Simulation summary

Formula & Space group & Functional & Result \\
\hline
Nb₄B₂SnAs & P6̄m2 & PBEsol & unit cell volume 122.6 Å³; number of formula units Z 1 \\
stibiocolumbite (NbSbO₄) & - & r²SCAN & unit cell volume 327.1 Å³; number of atoms in the cell 24; volume per atom 13.63 Å³ \\
Mg2GeSnN4 & Pc & optB88-vdW & cell volume 215.1 Å³; number of formula units Z 2 \\
tetratin triphosphide (Sn₄P₃) & R3̄m & optB86b-vdW & unit cell volume (hexagonal axes) 490.6 Å³; number of formula units Z 3 \\